ScYN2 (scandium yttrium nitride) (space group R3m, No. 160) | PBE (remark: doubtful) | average electron effective mass: 0.92 mₑ
HfCrB4 (hafnium chromium boride) (space group Cmmm, No. 65) | LDA | reflectivity at 58.4 nm (TDDFT): 33.6 % | reflectivity at 30.4 nm (TDDFT): 1.32 % | 1/α at 58.4 nm (TDDFT): 7.4 nm | 1/α at 30.4 nm (TDDFT): 13.4 nm
TlCoO2 (thallium cobalt oxide) (space group P21/m, No. 11) | r²SCAN with spin-orbit coupling | E_inv (r2SCAN, negative for inverted bands): 0.92 eV
CsCo2O4 (cesium cobalt oxide) (space group I-4, No. 82) | r²SCAN+U | site magnetic moment (max.): 2.86 μB | magnetization: 0.09 T | E(lowest non-FM order) − E(FM): -466 meV per magnetic atom
YbRu2P2 (ytterbium ruthenium phosphide) (space group I4/mmm, No. 139) | r²SCAN | ΔH_f: -1.09 eV atom⁻¹
BCN (space group Amm2, No. 38) | r²SCAN | net magnetic moment μ: 0.00 μ_B/atom
NbWC (niobium tungsten carbide) (space group Pmn21, No. 31) | PBEsol | wavenumber of the lowest-lying optical phonon at the Brillouin zone centre (negative if imaginary): 132.3 1/cm | λ_e-ph: 0.429 | electron mean free path at 300 K: 6.196 nm
MgZn2O3 (magnesium zinc oxide) (space group Imm2, No. 44), under 10 GPa | vdW-DF-cx | average electron effective mass: 0.24 mₑ
wurtzite BP (space group P63mc, No. 186), +2.4% (11-20) biaxial strain, out-of-plane dimension fixed | PBE+rVV10L (remark: doubtful) | average electron effective mass: 0.36 mₑ; vs lab value: unstrained BP (zincblende, F-43m): electron mass = 0.67 m_e (300 K)
WSeS (space group P-3m1, No. 164) | r²SCAN+rVV10, without spin-orbit coupling, averaged at 300 K | average hole effective mass: 0.83 mₑ
In2ZrF6 (indium zirconium fluoride) (space group I41, No. 80) | PBE | ΔH_f: -2.80 eV atom⁻¹
Ba2TiWO6 (space group Fm-3m) | r²SCAN | ρ: 7.68 g/cm3 | energy above the convex hull of competing phases: 42 meV atom⁻¹ | atomization energy per atom: 6.40 eV atom⁻¹ | D(E_F): 0.28 per eV per atom
phoenicochroite (Pb2CrO5) | r²SCAN | net magnetic moment μ: 0.00 μ_B/atom
CdSO4 (space group R-3, No. 148) | r²SCAN+rVV10 | net magnetic moment μ: 0.00 μ_B/atom
K2BaGeSe4 (space group I-42m, No. 121) | HSEsol | net magnetic moment μ: 0.00 μ_B/atom
Sr2CdCl4F2 (space group P-4m2, No. 115) | the Bethe-Salpeter equation (on r²SCAN's bands) | S_1 exciton binding energy (BSE): 0.771 eV | splitting between the lowest singlet and the lowest bright exciton: 0.000 meV | total oscillator strength density of the lowest-lying bright exciton: 1.72 per nm³ | polarization-maximized oscillator strength of the lowest bright excitonic transition: 2.6 per nm³ | ΔE_ST: 144.6 meV